When CrNi2Ga2 in C2/m is calculated with DFT-r2SCAN, the calculated band gap is 0.0 eV.